Simulation summary

We ran DFT (r2SCAN) on SnGa6In2 [P-3m1, trigonal] and found that its states at Fermi level with spin-orbit coupling is 0.35 per eV per atom.

When an As self-interstitial in CuAu-ordered Ga2SbAs is calculated with r²SCAN+rVV10 with HSE06 band edges, the zero phonon line (hole capture at charge -1) is 0.34 eV, the relaxation energy (hole capture at charge -1) is 0.15 eV, the mean phonon energy (hole capture at charge -1) is 18 meV, the lower bound on the Huang Rhys factor (hole capture at charge -1) is 8.5 and the classical barrier to nonradiative capture (hole capture at charge -1) is 0.06 eV.

When AcGe3 [P63/mmc] is calculated with r²SCAN with the coupling to phonons, the Sommerfeld coefficient γ in r2SCAN is 6.60 mJ/(mol K²).

When AgNbTe2 [Cm] is calculated with r²SCAN+rVV10, the unscreened plasma energy of free electrons is 1.67 eV, the least unscreened plasma energy over polarisations is 0.87 eV, the lowest plasmon is 16.96 eV, the sunlight absorbed by an opaque piece is 59 %, the daylight through a 10 nm film is 35 % and the width of hyperbolic range is 0.00 eV.

We ran DFT (r2SCAN) on LaRhAl3 [I4mm] and found that its plasma frequency is 4.61 eV, its rms Fermi velocity is 5.23 ×10⁵ m/s, its resistivity times mean free path is 12.7 ×10⁻¹⁶ Ω m², its lowest plasma frequency is 3.66 eV, its highest plasma frequency is 5.02 eV and its resistivity times mean free path along best axis is 10.6 ×10⁻¹⁶ Ω m².

We ran DFT (r2SCAN) on TlScS2 [P63/mmc] and found that its mean phonon frequency (Tl) is 43 cm-1, its mean phonon frequency (Sc) is 201 cm-1 and its mean phonon frequency (S) is 218 cm-1.

When MgLiRbSe2 [I-4m2, tetragonal] is calculated with hybrid DFT (HSE06), the calculated band gap is 3.5 eV.

When Ga8Pt3Ca3 [C2/m, monoclinic] is calculated with DFT (r2SCAN), the elastic constant (C44) is 49.2 GPa, the elastic constant (C55) is 33.8 GPa, the elastic constant (C66) is 32.5 GPa, the elastic constant (C15) is -5.2 GPa, the elastic constant (C25) is -22.2 GPa and the elastic constant (C35) is 9.7 GPa.